Simulation summary

1. Fe2VAl in Fm-3m: r²SCAN+rVV10 unit-cell volume (16 atoms) 179.4 Å³
2. ScZn2SbSO5 in P1, triclinic: MACE-MPA-0+D3(BJ) (machine-learned potential) unit-cell volume 125.0 Å³, number of formula units Z 1
3. Hf2MnRu in Fm-3m, cubic: DFT (r2SCAN) unit-cell volume (16 atoms) 267.7 Å³, volume per atom 16.73 Å³
4. ScInN2 in R-3m, rhombohedral: DFT-PBE unit-cell volume (hexagonal axes) 146.2 Å³, number of formula units Z 3, volume per atom 12.19 Å³
5. AgCuCoSn in Pmmm: HISS unit-cell volume (Z = 1) 59.03 Å³
6. CoSi in Immm, orthorhombic: DFT (r2SCAN) unit-cell volume (8 atoms) 91.85 Å³, volume per atom 11.48 Å³
7. Rb2TlI3 in Immm: DFT (LDA) unit-cell volume 510.8 Å³, number of formula units Z 2, volume per atom 42.56 Å³
8. NbV3O8 in Cmmm, orthorhombic: DFT-PBEsol unit-cell volume (Z = 2) 244.5 Å³
9. CoNiCd2 in P4/mmm, tetragonal: hybrid DFT (HSE06) unit-cell volume 58.75 Å³, number of atoms in the cell 4
10. AgHg2GaTe4 in I-42m: optPBE-vdW unit-cell volume (Z = 2) 555.0 Å³
11. SnSi3 in P2/m, monoclinic: GFN1-xTB (tight binding) unit-cell volume 192.0 Å³, number of formula units Z 2
12. Ti2CoGa8 in P4/mmm, tetragonal: DFT (r2SCAN) unit-cell volume (11 atoms) 165.9 Å³, volume per atom 15.08 Å³
13. Ru5Ga in Cmmm, orthorhombic: DFT (r2SCAN) unit-cell volume 165.0 Å³, number of atoms in the cell 12
14. 6R-CaSi2 in R-3m: DFT-PBEsol unit-cell volume (hexagonal axes, Z = 6) 383.8 Å³
15. Ti2V2C3N in R-3m, rhombohedral: SevenNet-l3i5 (machine-learned potential) unit-cell volume (hexagonal axes) 225.3 Å³, number of atoms in the cell 24
16. SnGe6S2Se5 in C2/m: PET-MAD-S 1.6 (machine-learned potential) unit-cell volume 643.0 Å³, number of formula units Z 2, volume per atom 22.97 Å³
17. Y3Pt4Al7 in Immm, orthorhombic: DFT-PBE unit-cell volume 520.8 Å³, number of formula units Z 2
18. GaBr2I in P63/mmc, hexagonal: hybrid DFT (HSE06) unit-cell volume (8 atoms) 348.3 Å³, volume per atom 43.53 Å³
19. RbHI2 in I4/mcm: DFT (r2SCAN) unit-cell volume 611.5 Å³, number of atoms in the cell 16
20. BiPtAlSe4 in I4/mcm, tetragonal: r²SCAN+rVV10 unit-cell volume 692.4 Å³, number of formula units Z 4, volume per atom 24.73 Å³
21. LaInO in P4/nmm, tetragonal: MACE-MPA-0 (machine-learned potential) unit-cell volume 142.9 Å³, number of formula units Z 2, volume per atom 23.82 Å³
22. Ca2MnS3 in Pnma, orthorhombic: r²SCAN+rVV10 unit-cell volume 511.4 Å³, number of atoms in the cell 24
23. TiPt3 in I4/mmm, tetragonal: DFT (LDA) unit-cell volume 116.3 Å³, number of atoms in the cell 8, volume per atom 14.54 Å³
24. AgAuPdSn in Pmn21, orthorhombic: rSCAN unit-cell volume 142.4 Å³, number of formula units Z 2